First-principles data

Q: What does RPBE give for CuPt-ordered In2AsSb (R3m)?
A: The unit cell volume (hexagonal axes, 12 atoms) is 416.1 Å³.

Q: What does HSE06 give for AgAlMg2S4 (I-42m)?
A: The conventional cell volume is 351.9 Å³ and the number of atoms in the cell is 16.